| compound | system | method | remark | result |
|---|---|---|---|---|
| amorphous SiN1.333 | silver substituting for silicon (Ag_{Si}), averaged over sites | HSE06 | this method failed its lab check in oxides; a learned potential made the glass | effective correlation energy U_eff at q = -2 0.83 eV |
| amorphous HfO2 | sulfur substituting for oxygen (S_{O}), averaged over sites | HSE06 | this method failed its lab check; a learned potential made the glass | effective correlation energy U_eff at q = +1 -1.63 eV |
| amorphous Al3NO3 | aluminum self-interstitial (Al_{i}), averaged over sites | HSE06 | this method failed its lab check in oxides; a learned potential made the glass | effective correlation energy U_eff at q = +2 -0.42 eV |
| amorphous Al2MgO4 | osmium substituting for magnesium (Os_{Mg}), averaged over sites | HSE06 | this method failed its lab check; a learned potential made the glass | effective correlation energy U_eff at q = +2 1.14 eV; effective correlation energy U_eff at q = +1 1.20 eV; effective correlation energy U_eff at q = 0 1.07 eV |